Task: estimate the r2SCAN+rVV10 result for a disordered solid solution of Pb0.5La0.5Se (space group Fm-3m) (remark: The cell didn't keep the structure that is given, since its atoms moved up to 1.4 Å from their sites, so its values are those of a distorted form).
Answer: heat of formation -1.44 eV per atom